According to r²SCAN, an upper bound, Al10Li5N20Nb3V2 (P21) has a potential well depth ΔE of the polar state of 51.7 meV/atom.